DFT results

According to r²SCAN, the cubic BaSrO2(100) surface (space group Fd-3m, #227) has an E_vac − E_VBM of 3.48 eV.
According to r2SCAN+rVV10, a (100)-oriented surface of galenobismutite (PbBi2S4) has an E_vac − E_VBM of 5.34 eV.
At the r2SCAN+rVV10 level, the (101) surface of Ag2GaAlSe4 (space group I-4) (ending in Ag over Se, Ag, Se and Al, from the bulk band edges) shows an E_vac − E_VBM of 5.66 eV.
At the HISS level, the (110) surface of RbK2P (space group Fm-3m) (16.8 Å film) shows an E_vac − E_VBM of 2.60 eV.
According to HSE, the (11-20) surface of Cs2KVF6 (space group R-3m) (ending in 2 F over Cs2KVF2, from the bulk band edges) has an E_vac − E_VBM of 5.69 eV.
At the r²SCAN level, the triclinic La5Gd3O12(010) surface (space group P1, #1) (terminated by GdO3 over La, from the bulk band edges) shows an E_vac − E_VBM of 4.49 eV.
According to HSE, the (001) surface of Na4SnSe4 (space group P-421c) (7.3 Å film) has an E_vac − E_VBM of 6.31 eV.
At the r²SCAN level, the (100) surface of Bi2W2O9 (space group Pbcn) (ending in half a plane of O over O and W, from the bulk band edges) shows an E_vac − E_VBM of 8.28 eV.
According to HSE, the orthorhombic ZnSiAsP(110) surface (space group I212121, #24) (terminated by ZnSiAs2 over ZnSiP2, from the bulk band edges) has an E_vac − E_VBM of 5.63 eV.
At the r2SCAN+U level, the (110) surface of CuCoF4 (space group Cmmm) (ending in F over Cu, from the bulk band edges) shows an E_vac − E_VBM of 7.01 eV.
At the HSE level, the orthorhombic Ag2CuF4(201) surface (space group Cmmm, #65) (terminated by F over Ag2CuF2, from the bulk band edges) shows an E_vac − E_VBM of 6.91 eV.
According to r²SCAN, the clinoenstatite-type magnesium metagermanate(001) surface (terminated by O over 2 O, from the bulk band edges) has an E_vac − E_VBM of 7.44 eV.
According to r²SCAN, the (001) surface of CaV2O6·4H2O (space group P-1) (ending in H over H and O, from the bulk band edges) has an E_vac − E_VBM of 8.69 eV.
According to HSE, the monoclinic Sn2OF2(110) surface (space group C2/m, #12) (terminated by F over Sn, from the bulk band edges) has an E_vac − E_VBM of 5.64 eV.
At the HSE level, the cubic Sr2ZrSnO6(210) surface (space group Fm-3m, #225) (terminated by half a layer of Sr2O2 over ZrSnO4, from the bulk band edges) shows an E_vac − E_VBM of 5.63 eV.
At the r2SCAN+U level, the monoclinic Ni2Si(P2O7)2(001) surface (space group C2/c, #15) (terminated by O over O and P, from the bulk band edges) shows an E_vac − E_VBM of 9.64 eV.
According to r2SCAN+D3(BJ), the (11-20) surface of delafossite ScAgO2 (space group R-3m) (4.8 Å film) has an E_vac − E_VBM of 4.80 eV.
According to r2SCAN+rVV10, the triclinic Na7Ge3Se7(001) surface (space group P-1, #2) has an E_vac − E_VBM of 4.37 eV.
According to HSE, the (210) surface of LaInF6 (space group Fm-3m) (ending in F over F and LaInF2, from the bulk band edges) has an E_vac − E_VBM of 10.52 eV.
At the r2SCAN+rVV10 level, the orthorhombic Cs2Zn3Se4(001) surface (space group Ibam, #72) shows an E_vac − E_VBM of 2.65 eV.
According to HSE12, the trigonal CaAlSiH(11-20) surface (space group P3m1, #156) (10.3 Å slab) has an E_vac − E_VBM of 4.60 eV.
According to HSE, the (001) surface of β-V2O5 (space group P21/m) (ending in half a plane of O over O, from the bulk band edges) has an E_vac − E_VBM of 9.72 eV.
At the HSE level, the (110) surface of AlF3 (space group Pm-3m) (ending in half a plane of F over AlF, from the bulk band edges) shows an E_vac − E_VBM of 14.19 eV.
According to HSE12s, the (100) surface of RbSr2TaO5 (space group Immm) (8.0 Å film) has an E_vac − E_VBM of 4.66 eV.
According to r2SCAN+rVV10, the orthorhombic Sr5Sn2P6(110) surface (space group Pbam, #55) (terminated by Sr over P, Sr and SnP2, from the bulk band edges) has an E_vac − E_VBM of 2.22 eV.
According to r2SCAN+D3(BJ)-ATM, the rhombohedral MgCdZn2Te4(11-20) surface (space group R3m, #160) (11.0 Å slab) has an E_vac − E_VBM of 5.58 eV.
According to r2SCAN+rVV10, the tetragonal Ag2HgSnS4(001) surface (space group I-42m, #121) (terminated by half a layer of Ag over 2 S, from the bulk band edges) has an E_vac − E_VBM of 5.34 eV.
According to HSE, the (10-10) surface of SrIrTeO6 (space group P312) (ending in SrO2 over Ir, from the bulk band edges) has an E_vac − E_VBM of 4.61 eV.
According to r²SCAN, the (102) surface of Ag2GaBSe4 (space group I-4) (ending in Se over Ag2GaBSe, from the bulk band edges) has an E_vac − E_VBM of 5.64 eV.
At the HSE level, the monoclinic Ba2MnSi2O7(110) surface (space group C2/c, #15) (terminated by O over O and BaSi, from the bulk band edges) shows an E_vac − E_VBM of 5.81 eV.
At the r²SCAN level, the monoclinic CuZn3O(PO4)2(110) surface (space group C2/m, #12) (terminated by O over O, from the bulk band edges) shows an E_vac − E_VBM of 7.06 eV.
At the HSE level, the monoclinic AgPdZr2F11(11-1) surface (space group C2/m, #12) (terminated by F over AgF and F, from the bulk band edges) shows an E_vac − E_VBM of 7.20 eV.